DFT results

Task: estimate the r2SCAN with HSE06 band edges result for interstitial O in RbTmP4O12 in P21/c.
Answer: zero-phonon transition energy for electron capture by the q = -1 defect 3.91 eV, relaxation energy for electron capture in charge state -1 1.90 eV, ⟨ħω⟩ (e⁻ capture, initial q = -1) 74 meV, lower bound on the electron–phonon coupling strength (Huang–Rhys S) for electron capture at defect charge -1 25.7, classical nonradiative multiphonon (NMP) barrier for electron capture in charge state -1 0.53 eV and vertical emission energy for radiative electron capture by the -1 state 2.01 eV

Task: estimate the r2SCAN result for La₅MgIn₆ in Immm.
Answer: ρ × λ (worst axis) 40.2 ×10⁻¹⁶ Ω m²

Task: estimate the r2SCAN+rVV10 result for Rb₂HfSe₃ in Cmcm.
Answer: net magnetization 0.0 μB per atom

Q: What does r2SCAN give for potassium tetratitanate in C2/m (at 300 K)?
A: The median group speed of heat-carrying modes in the direction of best heat conduction is 2.3 km/s and the median lifetime of heat-carrying phonons along the direction of highest thermal conductivity is 1.8 ps.

Task: estimate the r2SCAN result for RhPd2Au in R-3m.
Answer: shear modulus μ 62.7 GPa, Young's modulus of elasticity 169 GPa, Poisson's ratio 0.35, density 13.8 g/cm³, inverse volume compressibility 183 GPa and Ranganathan–Ostoja-Starzewski anisotropy index 0.67

Task: estimate the HSE06 result for S on O's site next to a vacancy of O in monoclinic HfO2 in P21/c (remark: S_O–v_O(+6) is lower with its parts further apart; S_O–v_O(+6) has rearranged away from the named sites; S_O–v_O(+6) may not be converged; the host may rearrange around S_O–v_O(+6); a level of S_O–v_O may be missing).
Answer: association energy for S_O•••• + V_O•• -> (S_O–V_O)•••••• (positive = bound) -1.06 eV

Task: estimate the PET-OMat-S (machine-learned potential) result for Ta₂W₃Nb₂ in R-3m.
Answer: bulk modulus K 223 GPa

Task: estimate the r2SCAN result for YPd₄In₃ in P4/mmm.
Answer: Vzz at the Y nucleus -0.68 ×10²¹ V/m², EFG asymmetry parameter η at the Y site 0.00, Vzz at the Pd nucleus 1.88 ×10²¹ V/m², EFG asymmetry parameter η at the Pd site 0.64, Pd quadrupolar coupling constant CQ (absolute value) 30.1 MHz and maximum palladium nuclear quadrupole resonance (NQR) frequency 8.44 MHz

Task: estimate the HSE06 result for K₂PtS₂ in Cmc2₁ (at 1 GPa).
Answer: calculated minimum direct band gap 2.945 eV

Task: estimate the r2SCAN result for Dy₆Ni₂Ga in Immm.
Answer: intermediate-to-maximum principal plasma frequency ratio 0.89, solar absorptance of a flat surface 42 %, T_vis (daylight, 10 nm thick film) 26 %, plasmonic FOM (−Re ε/Im ε) at 250 nm 0.514, R(250 nm) 47 % and difference in %R between polarizations (λ = 250 nm) 2 points

Task: estimate the r2SCAN result for a neutral V_Ca center in 1H-CaAlSi (Ca-rich).
Answer: unrelaxed defect formation energy 2.78 eV

Q: What does HSE12s give for ordered In₀.₈Ga₀.₂Sb in Imm2?
A: The calculated VBM–CBM gap is 0.4 eV.
Measurements on In0.8Ga0.2Sb (alloy, F-43m) find a band gap of 0.23 eV (polycrystal, 300 K, electrical and optical).

Task: estimate the r2SCAN result for LaPd₅ in Cmmm.
Answer: CIE L* 76, a* (CIELAB colour) 0.00, colour coordinate b* 6 and colour coordinate C* (CIELAB) 6

Q: What does r2SCAN give for NaBa₃AuO₆ in R-3c?
A: The ΔEf is -2.0 eV atom⁻¹.

Q: What does r2SCAN give for YPtP in P-6m2?
A: The room-temperature resistivity is 28 μΩ·cm.

Task: estimate the r2SCAN result for La₂PdIn₂ in C2/m.
Answer: ħω_p 2.77 eV, rms Fermi velocity ⟨v_F²⟩^(1/2) 3.68 ×10⁵ m/s, ρ0λ product 25.4 ×10⁻¹⁶ Ω m², plasma frequency along the direction where it is lowest 1.63 eV, maximum plasma energy ħω_p 3.91 eV and product of resistivity and electron mean free path along the most favourable axis 14.2 ×10⁻¹⁶ Ω m²